r²SCAN+rVV10 with HSE06 band edges gives P-3m1 TiS2(0001) on C2/c BeP2(11-1) a ΔE$_v$ (TiS$_2$ relative to BeP$_2$) of 0.70 eV and a ΔE$_c$ (TiS$_2$ relative to BeP$_2$) of -0.23 eV. r²SCAN+rVV10 gives Mn3Si2Te6 in P-31c an average electron effective mass of 0.44 m₀. r²SCAN and r²SCAN+rVV10 gives zinc-blende MgTe a largest linear electro-optic coefficient of 1.50 pm/V, a largest EO figure of merit n³r of 16.6 pm/V, a maximum n³r/ε with ε along the applied field of 2.31 pm/V and a n of 2.227. SevenNet-0 (machine-learned potential) gives the Ir-Co-Pd-Ga compound IrCo$_2$PdGa$_4$ in C2/m (C2/m ordering) a bulk modulus of 148 GPa. r2SCAN gives Sc10Ge3Te3 in P-62m a density of states at the Fermi level of 0.53 per eV per atom. r2SCAN predicts that YSc2PuO8 in Cmmm has a density of states effective mass for electrons of 9.7 m₀, an electron effective density of states (Nc) at room temperature of 7.6e+20 per cm³, a spacing of the two lowest conduction bands in the spin channel of the CBM of 0.01 eV, a hole effective mass of 1.4 m₀, a hole density-of-states effective mass of 5.9 m₀ and an effective density of states at the valence band edge at room temperature of 3.6e+20 per cm³. r²SCAN+rVV10 predicts that Im-3m Cr(110) on P21/c As2S3(010) (remark: this method failed a lab check: work of separation) has an ideal work of separation of 2.46 J m⁻². r²SCAN+SOC predicts that the Ti-Fe-Ga compound TiFeGa in I4mm (remark: doubtful) has a magnetic moment per atom of 0.27 μB per atom. r2SCAN gives indium gallium arsenide (InGa$_2$As$_3$) in P6$_3$mc (remark: without LO-TO splitting) a highest phonon wavenumber at q = 0 (without LO–TO splitting) of 275 cm-1. r2SCAN gives Nb6VMo in I4/mmm a Nb 4d projected DOS at the Fermi level (states/eV per Nb atom) of 0.96, a V 3d projected DOS at the Fermi level (states/eV per V atom) of 1.23 and a Mo 4d projected DOS at the Fermi level (states/eV per Mo atom) of 0.64. r2SCAN predicts that the La-Ni-Al compound La$_3$Ni$_4$Al$_7$ in C2/m has an ε$_1$ at 633 nm of -6.1 and an absorptive part ε$_2$ of the complex permittivity for 633 nm light of 19. r²SCAN+U gives FeSc2SnO6 in P1 an RMS atomic displacement (Sn, a axis, 298 K) of 0.059 Å, an rms displacement of Sn along the b axis at 298 K of 0.059 Å, an rms vibrational amplitude of tin in the c direction at 298 K of 0.062 Å, an RMS atomic displacement (O, a axis, 298 K) of 0.073 Å, an rms displacement of O along the b axis at 298 K of 0.073 Å and an rms vibrational amplitude of oxygen in the c direction at 298 K of 0.078 Å. r2SCAN predicts that lanthanum platinum boride (La$_2$Pt$_8$B) in Amm2 has a L* value of 82, an a* (CIELAB colour) of 1, a b* of 5 and a metric chroma C*$_{ab}$ of 5. r²SCAN+rVV10 gives Zr2BBr2 in R-3m a ħω_p of 3.58 eV, a root-mean-square Fermi velocity of 6.51 ×10⁵ m/s, a figure of merit ρ$_{0λ}$ of 25.0 ×10⁻¹⁶ Ω m², a smallest principal plasma frequency of 0.56 eV, a plasma frequency along the direction where it is highest of 4.37 eV and a figure of merit ρλ along the optimal transport axis of 16.8 ×10⁻¹⁶ Ω m². r2SCAN predicts that a (011)-oriented surface of Sc$_7$Ge$_2$Te$_2$ in Imm2 (outermost layer Sc, subsurface Sc and Te) has a work function Φ of 3.07 eV. r2SCAN predicts that the Mo-Pt compound MoPt in Pmma has a magnetic moment per atom of 0.00 μB per atom.